Calculated properties

Within r²SCAN, Ba3La2Co3Te4 in R-3m is found to have a volume of the conventional unit cell (hexagonal axes) of 1210 Å³ and a number of formula units Z of 3.

LiInP in P-3m1 was studied in r²SCAN, where its volume of the conventional unit cell equals 125.6 Å³ and its number of atoms in the cell equals 6.

Pt3Al in P-6m2 was studied in MACE-MPA-0 (machine-learned potential), where its volume of the conventional unit cell equals 61.02 Å³ and its number of formula units Z equals 1.

antiperovskite Co3ZnC was studied in r²SCAN, where its volume of the conventional unit cell (5 atoms) equals 51.55 Å³ and its volume per atom equals 10.31 Å³.